{"formula": "La₄IrGa₃", "sg": "Pmm2, #25", "xc": "r²SCAN+rVV10", "elongation of the equilibrium shape": 1.03, "flatness of the equilibrium shape": 1.296, "share of the equilibrium shape on its main form of face [%]": 42, "mean surface energy of the equilibrium shape [J/m²]": 0.97, "formation energy of a 5 nm particle [eV per atom]": -0.475, "sphericity of the equilibrium shape": 0.91}
{"formula": "Gd₇Ni₂Te₂", "sg": "Imm2, #44", "xc": "r²SCAN+rVV10", "elongation of the equilibrium shape": 1.19, "flatness of the equilibrium shape": 1.03, "share of the equilibrium shape on its main form of face [%]": 36, "mean surface energy of the equilibrium shape [J/m²]": 1.00, "formation energy of a 5 nm particle [eV per atom]": -0.496, "sphericity of the equilibrium shape": 0.939}
{"formula": "Sr₈Ti₇O₂₀(O₂)₂", "sg": "P-1, #2", "xc": "r²SCAN+U", "elongation of the equilibrium shape": 1.09, "flatness of the equilibrium shape": 2.11, "share of the equilibrium shape on its main form of face [%]": 54, "mean surface energy of the equilibrium shape [J/m²]": 0.86, "formation energy of a 5 nm particle [eV per atom]": -3.153, "sphericity of the equilibrium shape": 0.77}
{"formula": "Sc₃SiN₂", "sg": "P6₃/mmc, #194", "xc": "r2SCAN meta-GGA", "elongation of the equilibrium shape": 2.06, "flatness of the equilibrium shape": 1, "share of the equilibrium shape on its main form of face [%]": 57, "mean surface energy of the equilibrium shape [J/m²]": 1.71, "formation energy of a 5 nm particle [eV per atom]": -1.441, "sphericity of the equilibrium shape": 0.87}
{"formula": "LiZr₃Pd₂N", "sg": "P4/mmm, #123", "xc": "r2SCAN meta-GGA", "elongation of the equilibrium shape": 1, "flatness of the equilibrium shape": 1.24, "share of the equilibrium shape on its main form of face [%]": 28, "mean surface energy of the equilibrium shape [J/m²]": 1.42, "formation energy of a 5 nm particle [eV per atom]": -0.736, "sphericity of the equilibrium shape": 0.91}
{"formula": "Sc3MgRu2", "sg": "P4/mmm", "xc": "r2SCAN meta-GGA", "elongation of the equilibrium shape": 1, "flatness of the equilibrium shape": 1.803, "share of the equilibrium shape on its main form of face [%]": 45, "mean surface energy of the equilibrium shape [J/m²]": 1.29, "formation energy of a 5 nm particle [eV per atom]": -0.278, "sphericity of the equilibrium shape": 0.86}
{"formula": "Sc₅As₃", "sg": "Pnma, #62", "xc": "r2SCAN meta-GGA", "elongation of the equilibrium shape": 1.05, "flatness of the equilibrium shape": 1.02, "share of the equilibrium shape on its main form of face [%]": 30, "mean surface energy of the equilibrium shape [J/m²]": 1.23, "formation energy of a 5 nm particle [eV per atom]": -1.053, "sphericity of the equilibrium shape": 0.95}
{"formula": "MoSi2-type Zr2Pd", "sg": "I4/mmm", "xc": "r2SCAN meta-GGA", "elongation of the equilibrium shape": 1, "flatness of the equilibrium shape": 1.15, "mean surface energy of the equilibrium shape [J/m²]": 1.705, "formation energy of a 5 nm particle [eV per atom]": -0.219, "sphericity of the equilibrium shape": 0.94}
{"formula": "Zr₅N₂", "sg": "C2/c, #15", "xc": "r2SCAN meta-GGA", "elongation of the equilibrium shape": 1.11, "flatness of the equilibrium shape": 1.02, "share of the equilibrium shape on its main form of face [%]": 25, "mean surface energy of the equilibrium shape [J/m²]": 1.94, "formation energy of a 5 nm particle [eV per atom]": -0.900, "sphericity of the equilibrium shape": 0.95}
{"formula": "La₄SiO₂", "sg": "Cmcm, #63", "xc": "r²SCAN+rVV10", "elongation of the equilibrium shape": 1.05, "flatness of the equilibrium shape": 1.23, "share of the equilibrium shape on its main form of face [%]": 22, "mean surface energy of the equilibrium shape [J/m²]": 0.95, "formation energy of a 5 nm particle [eV per atom]": -1.827, "sphericity of the equilibrium shape": 0.95}
{"formula": "Sc3Te2Se", "sg": "C2/m", "xc": "r²SCAN+rVV10", "elongation of the equilibrium shape": 1.01, "flatness of the equilibrium shape": 1.01, "share of the equilibrium shape on its main form of face [%]": 62, "mean surface energy of the equilibrium shape [J/m²]": 0.654, "formation energy of a 5 nm particle [eV per atom]": -1.336}
{"formula": "Ti₃TaC₂", "sg": "R-3m, #166", "xc": "r²SCAN+rVV10", "elongation of the equilibrium shape": 1, "flatness of the equilibrium shape": 1.238, "mean surface energy of the equilibrium shape [J/m²]": 2.43, "formation energy of a 5 nm particle [eV per atom]": -0.428}
{"formula": "Cu2ZnGeTe4", "sg": "I-42m", "xc": "r²SCAN+rVV10", "elongation of the equilibrium shape": 1, "flatness of the equilibrium shape": 1.02, "share of the equilibrium shape on its main form of face [%]": 30, "mean surface energy of the equilibrium shape [J/m²]": 0.53, "formation energy of a 5 nm particle [eV per atom]": -0.094, "sphericity of the equilibrium shape": 0.96}
{"formula": "D022 TiAl3", "sg": "I4/mmm", "xc": "r2SCAN meta-GGA", "elongation of the equilibrium shape": 1.06, "flatness of the equilibrium shape": 1, "mean surface energy of the equilibrium shape [J/m²]": 1.71, "formation energy of a 5 nm particle [eV per atom]": -0.214, "sphericity of the equilibrium shape": 0.92}